Computed values

Q: What does SevenNet-l3i5 (machine-learned potential) give for LiAg₂Ga₃O₆ (C2/m, #12) (remark: doubtful: the cell and its end members may not have kept one structure)?
A: The E_mix (ref. AgGaO₂ and LiGaO₂, both R3̄m) is 70.22 meV per atom.